First-principles data

DFT (r2SCAN) run on AuC2K in P4/mmm, #123 finished: cell volume = 93.88 Å³, number of atoms in the cell = 4
DFT (r2SCAN) run on Ga5NiY in P4/mmm, #123 finished: conventional cell volume (Z = 1) = 120.4 Å³
SevenNet-l3i5 (machine-learned potential) run on Ca2S4Th in Cmmm, #65 finished: cell volume = 388.7 Å³, number of formula units Z = 2
PBE+D3(BJ) run on rock-salt AgI finished: unit cell volume (Z = 4) = 223.4 Å³
hybrid DFT (HSE06) run on AlIn3N6Sc2 in P3m1, #156 finished: cell volume V (Z = 1) = 137.0 Å³
SevenNet-0 (machine-learned potential) run on CaO8Se2Tl2 in R-3m, #166 finished: conventional cell volume (hexagonal axes) = 696.2 Å³, number of formula units Z = 3
DFT (PBEsol) run on GaHfLiPt in F-43m, #216 finished: unit-cell volume = 242.2 Å³, number of atoms in the cell = 16, volume per atom = 15.14 Å³
GFN1-xTB (tight binding) run on wurtzite InP in P63mc finished: unit cell volume (4 atoms) = 106.8 Å³, volume per atom = 26.71 Å³
DFT (r2SCAN) run on BiMg in R-3m, #166 finished: volume of the unit cell (hexagonal axes) = 1747 Å³, number of formula units Z = 30, volume per atom = 29.11 Å³
PET-OMAD-S (machine-learned potential) run on AgMg in R-3m, #166 finished: cell volume (hexagonal axes, Z = 3) = 108.6 Å³
SevenNet-l3i5 (machine-learned potential) run on Al3As4In3P2 in P3m1, #156 finished: cell volume = 305.7 Å³, number of formula units Z = 1
DFT (r2SCAN) run on AsAuBa in P6_3/mmc, #194 finished: volume of the unit cell = 165.4 Å³, number of formula units Z = 2
PET-OMat-S+D3(BJ) (machine-learned potential) run on orthorhombic HgO finished: cell volume V = 135.5 Å³, number of atoms in the cell = 8, volume per atom = 16.94 Å³
DFT (r2SCAN) run on K3HgPb4 in Pmmn finished: conventional cell volume = 625.6 Å³, number of atoms in the cell = 16
DFT (r2SCAN) run on CoMoNi2Si5 in Imm2, #44 finished: unit-cell volume = 239.6 Å³, number of formula units Z = 2
DFT (PBEsol) run on In8PbSn2 in I4/mmm, #139 finished: unit cell volume = 577.3 Å³, number of formula units Z = 2
rev-vdW-DF2 run on S2Sb4Se in R-3m, #166 finished: volume of the unit cell (hexagonal axes) = 561.6 Å³, number of formula units Z = 3, volume per atom = 26.74 Å³
DFT (r2SCAN) run on Ge3Si3Ta2Ti in C2, #5 finished: unit cell volume = 271.5 Å³, number of formula units Z = 2
PET-OMAD-S (machine-learned potential) run on C2Hf4N3Nb in I4mm, #107 finished: volume of the unit cell (Z = 2) = 230.0 Å³
r2SCAN+rVV10 run on Mg2InAl3Te4Se4 in P2 finished: cell volume V = 411.5 Å³, number of atoms in the cell = 14
r2SCAN+U run on O5VY2 in C2/c, #15 finished: unit cell volume (64 atoms) = 898.6 Å³
DFT (PBE) run on Cu2NdO4 in C2/c, #15 finished: cell volume (28 atoms) = 334.6 Å³
r2SCAN+rVV10 run on LiHCl2 in Cm finished: volume of the unit cell = 152.5 Å³, number of formula units Z = 2
HISS run on Zr2CuAs4 in P-4m2 finished: cell volume = 128.3 Å³, number of atoms in the cell = 7
DFT (r2SCAN) run on CaCoN in P4_2/mmc, #131 finished: unit cell volume (6 atoms) = 89.28 Å³
DFT (r2SCAN) run on Ga8Ir4Li3 in Pm-3m, #221 finished: volume of the conventional unit cell (15 atoms) = 215.4 Å³
DFT (r2SCAN) run on Ga2H3P3SeZn in Cmc2_1, #36 finished: unit cell volume (40 atoms) = 707.2 Å³
DFT (r2SCAN) run on Au5Pt17Sr3 in R3m, #160 finished: unit cell volume (hexagonal axes, 75 atoms) = 1395 Å³
DFT (r2SCAN) run on CrNi2Se4 in Imma, #74 finished: unit-cell volume (28 atoms) = 523.9 Å³
hybrid DFT (HSE06) run on Au6LaSi2 in P4/mmm, #123 finished: unit cell volume = 167.8 Å³, number of formula units Z = 1
r2SCAN+rVV10 run on leiteite (As2O4Zn) finished: unit cell volume (28 atoms) = 395.1 Å³
DFT (r2SCAN) run on As4BeCdSn2 in I-4, #82 finished: unit-cell volume (Z = 2) = 402.1 Å³, volume per atom = 25.13 Å³